DFT results

[r²SCAN] BiRhSe in No. 198: cell volume V = 254.9 Å³, number of atoms in the cell = 12, volume per atom = 21.24 Å³
[BEEF-vdW] Pd3Ru in No. 221: cell volume V = 60.82 Å³, number of atoms in the cell = 4, volume per atom = 15.21 Å³
[GGA-PBEsol] GaTaSi in No. 153: cell volume V (Z = 3) = 137.2 Å³, volume per atom = 15.24 Å³
[SevenNet-l3i5 (machine-learned potential)] GaAl2B3N6 in P3m1: cell volume V = 101.5 Å³, number of atoms in the cell = 12
[GGA-PBEsol] KHgCl3 in Pm-3m (remark: doubtful): cell volume V (5 atoms) = 143.4 Å³
[GGA-PBE] K3NbO4 in I-43m: cell volume V = 314.4 Å³, number of formula units Z = 2, volume per atom = 19.65 Å³
[GGA-PBEsol] SnSi2Ge in No. 156: cell volume V = 96.45 Å³, number of formula units Z = 1, volume per atom = 24.11 Å³
[r2SCAN+D3(BJ)-ATM] CaSr2F6 in No. 71: cell volume V = 272.2 Å³, number of formula units Z = 2
[r2SCAN+rVV10] Ca2KCs2F7 in No. 139: cell volume V (24 atoms) = 460.1 Å³
[PET-OMat-S (machine-learned potential)] HfIr5Cd4 in P4/mmm: cell volume V (10 atoms) = 171.7 Å³
[HSE] SrIn2S4 in I422: cell volume V (14 atoms) = 369.2 Å³
[LDA] B2NP in No. 8: cell volume V (Z = 2) = 75.36 Å³